First-principles data

| formula | space group | case | method | result | measured |
|---|---|---|---|---|---|
| B3 Cs1 O5 | No. 19 | using the r²SCAN-relaxed structure | B3LYP | computed VBM–CBM gap 7.50 eV | optical gap = 7.42 eV (absorption edge) |
| C10H16O4 | No. 4 | - | r²SCAN+rVV10 | E_form -0.35 eV atom⁻¹ | - |
| Ca5 Ge2 Si1 | No. 140 | - | DFT (r2SCAN) | average QTAIM atomic volume of Ca 16.4 Å^3; average QTAIM atomic volume of Ge 38.8 Å^3; average QTAIM atomic volume of Si 58.3 Å^3 | - |
| Cd1 Ge1 K2 Se4 | No. 121 | - | r²SCAN+rVV10 | E_above_hull 0.0 meV per atom; cohesive energy of the solid 3.22 eV atom⁻¹; mass density 4.47 g/cm^3 | - |
| ZnCu4In | F-43m | - | DFT (r2SCAN) | volume 13.7 A^3/atom | - |
| Nb1 O4 V1 | No. 109 | - | r²SCAN+U | B/G 2.25; longitudinal sound velocity 8.25 km/s; vt 4.35 km/s; average sound velocity 4.87 km/s; θ_Debye 650 K; κ_min 1.9 W/m·K | - |
| Ni3Au | I4/mmm | - | DFT (r2SCAN) | magnetic moment per atom 0.51 μ_B/atom | Ni0.75Au0.25 (alloy, Fm-3m): saturation moment per atom = 0.32 μB (quenched solid solution, from saturation magnetisation extrapolated to 0 K) |
| HfZr2CoRh2Al3 | Amm2 | - | DFT (r2SCAN) | electronic density of states N(EF) with SO coupling 0.52 per eV per atom; cohesive energy including spin-orbit coupling 5.56 eV atom⁻¹ | - |
| C1 Ge3 Si2 Sn2 | No. 38 | P = 2 GPa | HSE12 | density of electronic states g(E) within roughly 0.2 eV on either side of the Fermi level 0.057 states/eV per atom | - |
| Ba4 Cu1 Ir2 Zn1 | No. 187 | - | r²SCAN+rVV10 | bulk resistivity times mean free path along the axis where the product is largest 38.8 ×10⁻¹⁶ Ω m² | - |
| Te4 Ti1 Zr3 | No. 31 | - | hybrid DFT (HSE06) | computed VBM–CBM gap 0.00 eV | - |
| C1 In1 Ti2 | No. 160 | lattice parameters set to MgTi2C values | hybrid DFT (HSE06) | density of electronic states g(E) within roughly 0.2 eV on either side of the Fermi level 0.256 states/eV per atom; Fermi velocity averaged over the Fermi surface 5.349 10⁵ m/s | - |